| Compound | Space group | Theory | Result |
|---|---|---|---|
| potassium sodium gold sulfide (KNaAu2S2) | No. 38 | GGA-PBE | conventional cell volume 334.2 Å³; number of atoms in the cell 12 |
| Au2MnF6 | P42/mnm | PBE+U | volume of the unit cell (Z = 2) 277.7 Å³ |
| hafnium sulfide (Hf2S3) | No. 12 | r2SCAN meta-GGA | unit cell volume (20 atoms) 394.8 Å³ |
| titanium silicide (Ti5Si) | No. 155 | HSE12s | unit cell volume (hexagonal axes, 18 atoms) 288.9 Å³; volume per atom 16.05 Å³ |
| GaNaSTe | No. 9 | PBEsol+D3(BJ) | cell volume V 410.7 Å³; number of formula units Z 4; volume per atom 25.67 Å³ |
| Al2SiGeP2 | No. 8 | r2SCAN meta-GGA | unit cell volume 252.0 Å³; number of atoms in the cell 12 |
| Ba3La2Sb4 | P-1 | r2SCAN meta-GGA | cell volume (Z = 4) 1376 Å³ |
| intermetallic Fe3Ga | No. 71 | r2SCAN meta-GGA | conventional cell volume (Z = 2) 97.92 Å³ |